Computed values

Compound, Space group, Case, Functional, N(E) within ~0.2 eV of E_F [states/eV per atom], Strain-induced change in total energy [meV per atom], Average in-plane stress (tensile positive) [GPa]
α-elemental tin, Fd-3m, +2% (111) biaxial strain, mBEEF, 0.064, 6.201, 1.480